First-principles data

formula & space group & method & result \\
\hline
bcc Cs & - & MACE-MPA-0 (machine-learned potential) & conventional cell volume (2 atoms) 277.4 Å³ \\
YInOSe & #160 & GGA-PBEsol & conventional cell volume (hexagonal axes, Z = 3) 271.1 Å³ \\
KAuO2 & Pmmm & r²SCAN & conventional cell volume 63.48 Å³; number of formula units Z 1 \\
BeZn3SeTe3 & Cm & PET-OMAD-S (machine-learned potential) & conventional cell volume 401.1 Å³; number of formula units Z 2; volume per atom 25.07 Å³ \\
CdP4 & #14 & B3LYP & conventional cell volume (10 atoms) 218.8 Å³ \\
NbSiC2 & Cm & GGA-PBE & conventional cell volume 285.6 Å³; number of formula units Z 6 \\
LuAlO3 & Imma & SevenNet-0 (machine-learned potential) & conventional cell volume 202.4 Å³; number of formula units Z 4 \\
NiGe & #189 & r²SCAN & conventional cell volume (6 atoms) 83.52 Å³; volume per atom 13.92 Å³ \\
Sr2HfZrP4 & P2/m & MACE-MPA-0 (machine-learned potential) & conventional cell volume 183.8 Å³; number of formula units Z 1 \\
MgCdSeS & #1 & SCAN+rVV10 & conventional cell volume 196.4 Å³; number of formula units Z 2; volume per atom 24.55 Å³ \\
CsSbSe2 & #14 & HSE & conventional cell volume 601.3 Å³; number of atoms in the cell 16; volume per atom 37.58 Å³ \\
LaP & Cmcm & GGA-PBE & conventional cell volume (8 atoms) 209.4 Å³ \\
Nd2Mn2O7 & #36 & r²SCAN+U & conventional cell volume (44 atoms) 510.0 Å³; volume per atom 11.59 Å³ \\
LiAgAl2Se4 & #121 & PET-MAD-S 1.6 (machine-learned potential) & conventional cell volume (16 atoms) 379.7 Å³ \\
BaSrPd2Ga2Sn4 & Amm2 & r²SCAN+rVV10 & conventional cell volume 487.8 Å³; number of formula units Z 2; volume per atom 24.39 Å³ \\
C15H8Cl2Fe2O7 & #2 & r²SCAN+rVV10 & conventional cell volume (68 atoms) 818.0 Å³ \\
Y3ScAl2N6 & #12 & GGA-PBEsol & conventional cell volume (Z = 2) 291.1 Å³ \\
URuSn5 & #123 & GGA-PBEsol & conventional cell volume (Z = 1) 157.4 Å³ \\
KHg4SbTe3 & #215 & r²SCAN+rVV10 & conventional cell volume (Z = 1) 307.8 Å³; volume per atom 34.20 Å³ \\
TlGeS3 & #162 & DFT-LDA & conventional cell volume 218.6 Å³; number of atoms in the cell 10 \\
LaYCr2O8 & #119 & r²SCAN+U & conventional cell volume (Z = 2) 337.7 Å³; volume per atom 14.07 Å³ \\
NaLuS2 & #166 & revPBE & conventional cell volume (hexagonal axes, Z = 3) 273.6 Å³ \\
Ca2AlTaO6 & #14 & HSE & conventional cell volume 221.2 Å³; number of atoms in the cell 20 \\
PbTaCSn & #156 & rev-vdW-DF2 & conventional cell volume 254.5 Å³; number of atoms in the cell 12 \\
Sc6GeAs3S2 & #12 & r²SCAN & conventional cell volume (24 atoms) 473.3 Å³; volume per atom 19.72 Å³ \\
TaNb3Se8 & #166 & rVV10 & conventional cell volume (hexagonal axes) 833.5 Å³; number of formula units Z 3; volume per atom 23.15 Å³ \\
Pt3Au & #65 & GGA-PBEsol & conventional cell volume (Z = 2) 123.7 Å³ \\
In7AlN8 & Pm & PET-OMAD-S (machine-learned potential) & conventional cell volume 237.3 Å³; number of formula units Z 1 \\
Ba5SrS2Se4 & #12 & HISS & conventional cell volume 821.3 Å³; number of atoms in the cell 24 \\
tolbachite (CuCl2) & C2/m & HSE06+D3 & conventional cell volume (6 atoms) 126.8 Å³ \\
In7AlAs8 & #5 & r²SCAN+rVV10 & conventional cell volume 874.9 Å³; number of atoms in the cell 32 \\
MnPdTeO6 & #163 & r²SCAN+U & conventional cell volume (Z = 2) 209.9 Å³ \\